Q: What does r²SCAN+SOC give for Zn at the Al position (ZnAl) in Ca2Rh3Al (R-3m) (1 in every 4 substituted)?
A: The density of states within about 0.4 eV of the Fermi level is 0.641 states/eV per atom.

Task: estimate the DFT-LDA result for Ag8Ga2Sb (C2/m) (remark: doubtful: the k-mesh, or the interpolation on it, may be too coarse).
Answer: density of states within about 0.4 eV of the Fermi level 0.297 states/eV per atom

Task: estimate the DFT (PBEsol) result for D022 VAl3 (I4/mmm).
Answer: density of states within about 0.4 eV of the Fermi level 0.295 states/eV per atom

Task: estimate the DFT (r2SCAN) result for In3Ga3PSb5 (Pmm2) (-3.6% biaxial strain parallel to (001)).
Answer: density of states within about 0.4 eV of the Fermi level 0.325 states/eV per atom, energy relative to the unstrained cell -2.971 meV/atom and mean in-plane stress, positive in tension -1.944 GPa

Q: What does DFT (PBEsol) give for Ga at the Li position (GaLi) in Li3BaNb4O12 (Im-3) (1 in every 6 substituted)?
A: The density of states within about 0.4 eV of the Fermi level is 0.141 states/eV per atom.